| Formula | Space group | Theory | Computed direct band gap [eV] |
|---|---|---|---|
| tetragonal Bi2NiO6 | No. 136 | HSE06 | 0.60 |